MnBaF6 (Fm-3m, #225) / r2SCAN+U / energy above hull: 90 meV/atom / density: 3.01 g/cm³ [experiment: MnBaF6 (BaGeF6 type, R-3m): density 4.58 g/cm³ (X-ray density)]
Mg2Si2As3P (C2, #5), substitutional oxygen on the phosphorus site (OP) / HSE / transition level above valence band (+1/0): 0.98 eV / transition level below conduction band (+1/0): 0.85 eV / transition level above valence band (0/-1): 1.19 eV / transition level below conduction band (0/-1): 0.65 eV
Ca2LaNi6Zn9 (P6/mmm) / r²SCAN / quadrupole coupling size (La): 10.3 MHz / highest NQR line (La): 2.21 MHz / field gradient Vzz (Ni): 4.58 ×10²¹ V/m² / field gradient's asymmetry (Ni): 0.20 / quadrupole coupling size (Ni): 18.0 MHz / highest NQR line (Ni): 9.03 MHz
Zn2OS (P3) / r2SCAN+rVV10 / calculated band gap: 1.44 eV [experiment: ZnO0.5S0.5 (alloy): band gap 2.6 eV (film)]
Cu2Ba2SbP (P-6m2, #187) / HSE / calculated band gap: 0.00 eV
AuCs2O2 (I4/mmm, #139) / HSE / calculated band gap: 1.29 eV
Ti2MoSi (P4/mmm) / r²SCAN / elastic constant (C11): 289 GPa / elastic constant (C12): 103 GPa / elastic constant (C13): 136 GPa / elastic constant (C33): 259 GPa / elastic constant (C44): 132 GPa / elastic constant (C66): 65.7 GPa
C8H20F4O4Te (P21) / r2SCAN+rVV10 / distance to the next valence band: 0.00 eV